First-principles data

HSE06 gives GeSi7 [I-42m] a cell volume of 326.9 Å³, a number of formula units Z of 2 and a volume per atom of 20.43 Å³.
PBE gives C40 vanadium disilicide [P6422] a conventional cell volume (Z = 3) of 114.9 Å³.
HSE06 gives Cu2CdSnSSe3 [Cm] a cell volume V of 383.6 Å³ and a number of atoms in the cell of 16.
PBEsol predicts that Al2B3N5 [I-4m2] has a volume of the unit cell (Z = 2) of 151.0 Å³ and a volume per atom of 7.551 Å³.
MACE-MPA-0 (machine-learned potential) gives HZO (HfZrO4) [P21/c] a cell volume V of 156.4 Å³ and a number of atoms in the cell of 12.
PBEsol gives K2WCl4I2 [I4/mmm] a conventional cell volume of 539.7 Å³ and a number of atoms in the cell of 18.
MS1 predicts that ZnNiH3 [Pm-3m] has a unit cell volume of 35.69 Å³ and a number of formula units Z of 1.
r²SCAN predicts that RuPt5Ag4Cu4 [P1] has a unit cell volume of 205.8 Å³, a number of atoms in the cell of 14 and a volume per atom of 14.70 Å³.
HISS gives BaSrSbCl [R3m] a cell volume (hexagonal axes) of 452.2 Å³ and a number of atoms in the cell of 12.
PET-OMat-S (machine-learned potential) gives Ti3In [Pmmn] a cell volume V of 145.6 Å³ and a number of formula units Z of 2.
PBE predicts that B2 CaCd has a conventional cell volume (Z = 1) of 56.80 Å³ and a volume per atom of 28.40 Å³.
PET-OMat-S (machine-learned potential) predicts that Sn3Ge2Si3 [P3m1] has a volume of the conventional unit cell of 214.3 Å³ and a number of atoms in the cell of 8.